- CaNi5Zn7 (Imm2): r2SCAN volume per atom 13.5 Å3/atom
- Ga2BAlN3As (Pm, #6): SevenNet-l3i5 (machine-learned potential) volume per atom 12.1 Å3/atom
- TaPd3Si2 (P4/mmm): r2SCAN volume per atom 14.6 Å3/atom
- Sr3Al3Si2SbO14 (P321, #150): HSE06 volume per atom 12.8 Å3/atom